First-principles data

Q: What does HSE06 hybrid DFT give for Li2MgTaNb3O8 in R-3m?
A: The total magnetic moment is 0.00 μB per formula unit.

Q: What does r2SCAN meta-GGA give for tetragonal dimanganese antimonide?
A: The total magnetic moment is 0.00 μB per formula unit.

Q: What does r2SCAN meta-GGA give for Y2ScNbO7 in Imma?
A: The total magnetic moment is 0.00 μB per formula unit.

Task: estimate the r2SCAN meta-GGA result for ScHf₃N₅ in #55.
Answer: total magnetic moment 0.00 μB per formula unit

Q: What does r2SCAN+rVV10 give for Pt₆InAl in #123?
A: The total magnetic moment is 0.00 μB per formula unit.

Q: What does r2SCAN meta-GGA give for BaMgGa in P-62m?
A: The total magnetic moment is 0.00 μB per formula unit.

Task: estimate the r2SCAN meta-GGA result for Th2AsON in P3m1.
Answer: total magnetic moment 0.00 μB per formula unit

Task: estimate the HSE06 hybrid DFT result for Fe₂Pd₂Al in #166 (remark: another spin order may be lower).
Answer: total magnetic moment 6.71 μB per formula unit

Q: What does DFT (PBEsol) give for ScCrGa₂ in #123 (remark: not the ground state)?
A: The total magnetic moment is 2.84 μB per formula unit.

Q: What does r2SCAN+U give for KFeCl₃ in #62?
A: The total magnetic moment is 0.00 μB per formula unit.

Q: What does r2SCAN meta-GGA give for CoNiCu₆Al₄ in #12 (remark: another spin order may be lower)?
A: The total magnetic moment is 2.33 μB per formula unit.

Task: estimate the WC result for Fe6ZnSi in P-6m2 (remark: another spin order may be lower).
Answer: total magnetic moment 12.59 μB per formula unit

Task: estimate the r2SCAN meta-GGA result for K₂Ra in #194.
Answer: total magnetic moment 0.28 μB per formula unit

Task: estimate the r2SCAN+rVV10 result for RaSr₂Cl₆ in #71.
Answer: total magnetic moment 0.00 μB per formula unit

Task: estimate the r2SCAN meta-GGA result for boron oxide in #60.
Answer: total magnetic moment 0.00 μB per formula unit

Task: estimate the r2SCAN meta-GGA result for LaMnAl₆ in #123 (remark: another spin order may be lower).
Answer: total magnetic moment 2.96 μB per formula unit

Task: estimate the HSE12s result for PtPdNiGa in Pmmm.
Answer: total magnetic moment 0.94 μB per formula unit

Task: estimate the r2SCAN+rVV10 result for BAsO3 in R3.
Answer: total magnetic moment 0.00 μB per formula unit

Task: estimate the r2SCAN meta-GGA result for Y₅ScMg₆ in #65.
Answer: total magnetic moment 0.30 μB per formula unit

Task: estimate the r2SCAN meta-GGA result for SrZnSbH in #166.
Answer: total magnetic moment 0.00 μB per formula unit

Task: estimate the r2SCAN+rVV10 result for Ba₃SrB₈O₁₆ in #3.
Answer: total magnetic moment 0.00 μB per formula unit

Task: estimate the r2SCAN meta-GGA result for Ni5Pt6Sn in Immm.
Answer: total magnetic moment 5.8 μB per formula unit

Q: What does r2SCAN meta-GGA give for NiCu₈ in #164 (remark: the magnetic order is undecided)?
A: The total magnetic moment is 0.00 μB per formula unit.

Task: estimate the LDA (VWN) result for Re₂SeTe₃ in #156 (remark: doubtful).
Answer: total magnetic moment 0.00 μB per formula unit